Zr<sub>2</sub>NbO<sub>6</sub> (P-3m1, trigonal)
functional: DFT (PBE)
conventional cell volume (Z = 1): 98.29 Å³

Be<sub>3</sub>CdSe<sub>2</sub>Te<sub>2</sub> (R3m, rhombohedral)
functional: PET-MAD-S 1.6 (machine-learned potential)
conventional cell volume (hexagonal axes, 24 atoms): 544.3 Å³
volume per atom: 22.68 Å³

strontium selenate (SrSeO<sub>4</sub>) (Cmcm, orthorhombic)
functional: r²SCAN+D3(BJ)-ATM
conventional cell volume (24 atoms): 375.3 Å³
volume per atom: 15.64 Å³

Sr<sub>2</sub>Hg<sub>4</sub>CdIn (R-3m, rhombohedral)
functional: DFT (PBEsol)
conventional cell volume (hexagonal axes): 608.0 Å³
number of atoms in the cell: 24

MoSi2-type Cr<sub>2</sub>Al
functional: DFT (r2SCAN)
conventional cell volume (Z = 2): 74.11 Å³

tantalum pentoxide (Ta<sub>2</sub>O<sub>5</sub>) (Pmmn, orthorhombic)
functional: DFT (PBEsol)
conventional cell volume: 192.9 Å³
number of atoms in the cell: 14
volume per atom: 13.78 Å³

FeInO3 (R32)
functional: DFT (PBEsol)
remark: not the ground state
conventional cell volume (hexagonal axes): 343.5 Å³
number of atoms in the cell: 30

scandium monosilicide (ScSi) (Pm-3m, cubic)
functional: DFT (r2SCAN)
conventional cell volume (Z = 1): 36.58 Å³

CaTe<sub>2</sub>O<sub>5</sub> (P4<sub>2</sub>/nbc, tetragonal)
functional: DFT (r2SCAN)
conventional cell volume: 1110 Å³
number of atoms in the cell: 64

IrTeI (P2<sub>1</sub>/m, monoclinic)
functional: optB88-vdW
conventional cell volume (6 atoms): 170.5 Å³

Ir<sub>2</sub>Co<sub>3</sub>PtAl<sub>2</sub> (Pmmm, orthorhombic)
functional: DFT (PBEsol)
conventional cell volume (Z = 1): 101.3 Å³
volume per atom: 12.67 Å³

Cu<sub>2</sub>CTe<sub>3</sub> (Imm2, orthorhombic)
functional: r²SCAN+rVV10
conventional cell volume (Z = 2): 263.2 Å³

allochalcoselite (PbCu<sub>6</sub>O<sub>2</sub>(SeO<sub>3</sub>)<sub>2</sub>Cl<sub>5</sub>)
functional: r²SCAN+rVV10
conventional cell volume (Z = 4): 1483 Å³
volume per atom: 16.85 Å³

cubic perovskite PbMoO<sub>3</sub>
functional: DFT (PBEsol)
conventional cell volume (Z = 1): 62.79 Å³

SrPtSi3 (I4mm)
functional: OFR2
conventional cell volume: 183.5 Å³
number of formula units Z: 2
volume per atom: 18.35 Å³

Ge3Sb2SeTe5 (R3m)
functional: rVV10
conventional cell volume (hexagonal axes, 33 atoms): 1011 Å³
volume per atom: 30.65 Å³